DFT results

Formula & Theory & Relative formation volume [%] & Enthalpy of formation [eV/atom] & Formation energy relative to competing phases [eV/atom] \\
\hline
AuSn₄ with 1 of 4 Au atoms replaced by Zn and 8 of 16 Sn atoms by Ga & r2SCAN & -1.74 & -0.0205 & 0.0815 \\